According to PET-OMat-S (machine-learned potential), CsKReBr6 (F-43m) (remark: not the ground state) has a Hill-averaged shear modulus G_H of 3.44 GPa, an E_Hill of 9.07 GPa, an elastic tensor component C11 of 12.73 GPa, an elastic tensor component C12 of 6.22 GPa, an elastic tensor component C44 of 3.57 GPa and a Poisson's ratio (Hill) of 0.320.
At the r2SCAN level, defect chalcopyrite ZnGa2Se4 (I-4) shows a second-order elastic constant C11 of 65.9 GPa, a second-order elastic constant C12 of 30.8 GPa, a second-order elastic constant C13 of 34.3 GPa, a second-order elastic constant C33 of 70.5 GPa, a second-order elastic constant C44 of 38.2 GPa and a second-order elastic constant C66 of 37.4 GPa.
According to r2SCAN+rVV10, InGaZrBr6 (P-31c, No. 163) has a V_zz at the Br nucleus of -12.3 ×10²¹ V/m², a η of the EFG at Br of 0.87, a magnitude of the Br quadrupole coupling constant of 91.6 MHz and a maximum bromine nuclear quadrupole resonance (NQR) frequency of 51.3 MHz.
At the r2SCAN level, Hf4Fe2Sn5 (P2/m, No. 10) shows a resistivity × MFP, worst axis of 34.5 ×10⁻¹⁶ Ω m².
At the r2SCAN+rVV10 level, La6GeSi2Br3 (C2/m, No. 12) shows a resistivity × MFP, worst axis of 33.3 ×10⁻¹⁶ Ω m².
According to r2SCAN, Pt5ZnGa2 (Cmmm, No. 65) has a second-order elastic constant C11 of 283 GPa, a second-order elastic constant C12 of 183 GPa, a second-order elastic constant C13 of 181 GPa, a second-order elastic constant C22 of 306 GPa, a second-order elastic constant C23 of 170 GPa and a second-order elastic constant C33 of 305 GPa.
At the HSE06 level, MgSn2O3 (Pnma, No. 62) shows a computed E_g (direct) of 2.03 eV, a computed energy gap including spin-orbit interaction of 1.61 eV and a computed minimum direct band gap with spin-orbit coupling of 2.01 eV.
According to r2SCAN with spin–orbit coupling, AgInSnS4 (Imma, No. 74) (remark: The undoped crystal's own electrons and holes change the coefficient by 10 μV/K or more up to 10¹⁹ per cm³ at 900 K, and the second set's often at heavier doping and lower temperature too. Those values hang on the gap, and on giving electrons and holes the same relaxation time. r2SCAN usually makes a gap too narrow. HSE06 gives these bands a gap of 1.45 eV) has a σ_a/τ (undoped, 600 K) of 0.0013 ×10¹⁸ per Ω m s, a σ_a/τ (undoped, 900 K) of 0.045 ×10¹⁸ per Ω m s, a ratio of b-axis electrical conductivity to relaxation time at 600 K without doping of 0.0014 ×10¹⁸ per Ω m s, a ratio of b-axis electrical conductivity to relaxation time at 900 K without doping of 0.049 ×10¹⁸ per Ω m s, an undoped electrical conductivity over relaxation time along the c axis at 600 K of 0.0012 ×10¹⁸ per Ω m s and an undoped electrical conductivity over relaxation time along the c axis at 900 K of 0.043 ×10¹⁸ per Ω m s.